DFT results

Compound, Space group, Method, Result
BaPt3GeSb, Cmcm, r2SCAN meta-GGA, E_form -0.70 eV atom⁻¹
BaSr2MoN4, #31, r2SCAN meta-GGA, static k value 11.9